DFT results

| Crystal | Space group | Case | Functional | Remark | Result | expt. |
|---|---|---|---|---|---|---|
| LiBi2MnO6 | #146 | - | r²SCAN+U | - | largest spin moment within a sphere 2.53 μB | - |
| Ta2PdAl3 | P63/mmc | - | r2SCAN meta-GGA | - | formation energy -0.58 eV/atom | - |
| AgCu2PS4 | #121 | - | r²SCAN + SOC | - | undoped conductivity over relaxation time (900 K) 0.00045 ×10¹⁸ per Ω m s | - |
| Mn2TaGa | #123 | - | r2SCAN meta-GGA | - | theoretical band gap with spin-orbit coupling 0.00 eV | - |
| Cs2NbCl2F4 | #12 | - | r²SCAN+rVV10 | - | site moments (Nb) 0.46 μB | - |
| Ta6Mo2Os | C2/m | - | r2SCAN meta-GGA | - | states at the Fermi level per eV per atom of its element (Ta 5d) 0.37; states at the Fermi level per eV per atom of its element (Mo 4d) 0.31; states at the Fermi level per eV per atom of its element (Os 5d) 0.19 | - |
| BaVN2 | #64 | for T = 300 K | r2SCAN meta-GGA | - | frequency below which heat is carried (50%) 68 cm-1; frequency below which heat is carried (90%) 326 cm-1 | - |
| ordered Hg0.25Zn0.75Te | #31 | interstitial H atom | r²SCAN+rVV10 with HSE06 band edges | - | transition level above valence band (+1/-1) 0.81 eV; transition level below conduction band (+1/-1) 0.83 eV | - |
| SrMgIrZn | #160 | - | r2SCAN meta-GGA | - | width of hyperbolic range 0.00 eV; mean interband ε2 from 800 to 2500 nm 24 | - |
| Sr2EuMoO6 | #14 | 151Eu Mössbauer effect | r2SCAN meta-GGA | - | isomer shift against EuF3 (Eu) -4.7 mm/s | - |
| CaBi3Ge3Sb5O24 | P3 | - | HSE06 hybrid DFT | - | theoretical band gap 3.42 eV | - |
| anti-K2NiF4-type Ca4Bi2O | - | Li atom occupying a Ca lattice site, Wyckoff 4c, x = 0, y = 0.5, z = 0 | r²SCAN+rVV10 with HSE06 band edges | - | transition level above valence band (0/-1) 0.01 eV; transition level below conduction band (0/-1) 1.42 eV | - |
| CuAl2-type AgIn2 | - | +1.5% strain along [110], no Poisson relaxation | HSEsol | - | theoretical band gap 0.00 eV | unstrained AgIn2 (C16, I4/mcm): band gap 0 eV (a metal, no gap) |
| MgPd2Bi | P4/mmm | - | r2SCAN meta-GGA | - | resistivity times mean free path along worst axis 14.4 ×10⁻¹⁶ Ω m² | - |
| (101) IrGe surface | #62 | - | DFT (PBEsol) | - | work function 4.94 eV | - |
| BaLaNiRuO6 | #82 | - | r²SCAN+U | - | distance to the next valence band of its spin 0.01 eV | - |
| cadmium metatantalate (CdTa2O6) | #136 | fixed ZnTa2O6 cell | DFT-LDA | - | theoretical smallest direct gap 2.986 eV | - |
| CsSnI3 | P4/mbm | - | r²SCAN+rVV10 | - | field gradient Vzz (Cs) 4.52 ×10²¹ V/m²; field gradient's asymmetry (Cs) 0.43; quadrupole coupling size (Cs) 0.375 MHz; highest NQR line (Cs) 0.079 MHz; field gradient Vzz (Sn) 0.45 ×10²¹ V/m²; field gradient's asymmetry (Sn) 0.00 | - |
| ordered In0.5Ga1.5O3 | #2 | - | r2SCAN meta-GGA | - | bulk modulus 165 GPa | - |
| CsNbCl6 | R-3 | at 6 GPa | HSE06 hybrid DFT | without LO-TO splitting | highest zone-center phonon 397 cm-1 | - |
| La2Pd3PtSi4 | P-4m2 | - | r2SCAN meta-GGA | - | colour CIELAB (L*) 73; colour CIELAB (a*) 3; colour CIELAB (b*) 1; colour CIELAB (C*) 3 | - |
| wurtzite GaN | P63mc | Be on Ga's site next to P on N's site | HSE06 hybrid DFT | Be_Ga–P_N can rearrange into a lower defect | binding energy (positive if they attract) (Fermi level at mid-gap) 0.41 eV; binding energy (positive if they attract) (Fermi level at the conduction band's bottom) 0.41 eV; binding energy (positive if they attract) (between neutral defects) 1.15 eV | - |
| InGaTlSb3 | #9 | - | DFT (PBEsol) | - | lowest optical phonon at the zone centre (negative if imaginary) 27.27 cm⁻¹ | - |
| MgFeCrO4 | P4122 | - | r²SCAN+U | - | other spins edge below the valence band top 0.55 eV; other spins edge above the conduction band bottom 1.99 eV | - |